Computed values

crystal, space group, expt., functional, B0 [GPa]
AsCoTe, Pmn2₁, -, DFT-PBEsol, 125
ceria (CeO₂), -, "bulk modulus 230 GPa (fluorite, pressure derivative 4, diamond anvil cell compression)", revPBE, 164
MgZn12, I4/mmm, -, DFT-r2SCAN, 84
Cu₆NiRh₂, P1̄, -, DFT-r2SCAN, 189
Al₉Ni₄Y₁₁, Cmmm, -, DFT-r2SCAN, 74
As₈Ga₅InLi₂Zn₂, Pmm2, -, DFT-PBEsol, 64
Nb₄PdTa₅, P4/mmm, -, DFT-PBEsol, 200
Au₂CuPd₆Zn₃, Cmmm, -, DFT-PBEsol, 177
Sr2AgMg, Amm2, -, DFT-PBEsol, 24
Ca3Rh4Si4, I-43m, -, DFT-r2SCAN, 122
Ga2Al3P3Sb2, Imm2, -, PET-OMAD-S (machine-learned potential), 66
BaMg3Au2, P6/mmm, -, DFT-r2SCAN, 51
Hf₄O₃₂PbSr₂₃, Cmmm, -, DFT-r2SCAN, 94
CoCrFe₄, P4/mmm, -, DFT-r2SCAN, 173
InPt₆Ta, P4/mmm, -, DFT-r2SCAN, 242
O₈TiV₆, I4̄2m, -, r²SCAN+U, 150
CoRuScSi, F4̄3m, -, DFT-r2SCAN, 205
Mn2Fe3Co3, R-3m, -, PET-OMat-S (machine-learned potential), 115
GeSr₄Zn₃, Pmm2, -, DFT-r2SCAN, 29
Mg₂Sc₃Zr₂, Cmmm, -, DFT-r2SCAN, 58
Lu₂O₅Sn, Cmcm, -, r²SCAN+rVV10, 160
Al4P3N, Pm-3m, -, DFT (LDA), 125
Ag5BiO4, P21/c, -, DFT-r2SCAN, 60
NbVO5, Cc, -, DFT-r2SCAN, 43